Simulation summary

C₂TaTi in P4/mmm, (110) facet, outermost layer C2TaTi, subsurface C2TaTi / r2SCAN / work function: 3.77 eV
CSe₂ in P4₂/mnm, at 2 GPa, started as P41212 / PET-MAD-S 1.6+D3(BJ) (machine-learned potential) / volume: 24.9 Å³ per atom
GeO₄Ti in I4̄m2, p-type transport / HSE06+SOC / highest power factor over relaxation time (300 K): 8.3 ×10¹⁰ W/(m K² s) / highest power factor over relaxation time (600 K): 27 ×10¹⁰ W/(m K² s) / highest power factor over relaxation time (900 K): 45 ×10¹⁰ W/(m K² s)
IrZn4 in Im-3m / r2SCAN / unscreened plasma energy of free electrons: 4.34 eV / lowest plasmon: 13.46 eV / sunlight absorbed by an opaque piece: 53 % / daylight through a 10 nm film: 38 % / mean interband ε2 from 800 to 2500 nm: 14
CsF₆ScSn in P3 / r2SCAN / field gradient Vzz (Cs): -4.03 ×10²¹ V/m² / field gradient's asymmetry (Cs): 0.00 / quadrupole coupling size (Cs): 0.334 MHz / highest NQR line (Cs): 0.072 MHz / field gradient Vzz (Sc): 3.05 ×10²¹ V/m² / field gradient's asymmetry (Sc): 0.00
CrF₆Y in R3̄, -4.5% biaxial strain in the (0001) plane / PBEsol / lowest optical phonon at the zone centre (negative if imaginary): 77.84 cm⁻¹
AgCuSeSiTe₃Zn in P1 / PET-OMat-S (machine-learned potential) / shear modulus (Hill average): 19.54 GPa / Young's modulus (Hill average): 51.51 GPa / highest zone-centre vibration of the computed cell: 331.7 cm⁻¹ / energy of mixing from AgCuZnSiSe4 and AgCuZnSiTe4 in the I-4 structure: 8.895 meV/atom / Poisson's ratio (Hill average): 0.318 / longitudinal speed of sound in a polycrystal: 3.653 km/s
MgRhCu2 in P4/mmm / r2SCAN / interband ε2 (3 eV): 11 / interband ε2 (5 eV): 6.1
Si7C in P-43m, (100) surface / r2SCAN / surface energy: 1.34 J/m²
monolayer GeSe on 1T-TaS2 / r²SCAN+rVV10 with HSE06 band edges (remark: this method failed a lab check: a barrier's change between two contacts, against spectra) / electron barrier: 1.743 eV / hole barrier: 0.127 eV
Nb3Se2Te4 in P-6m2 / vdW-DF3-opt2 / volume: 25.9 Å³ per atom
SnTe₃Tl₄ in I4/mcm / r²SCAN+rVV10 / magnetic moment: 0.00 μB per atom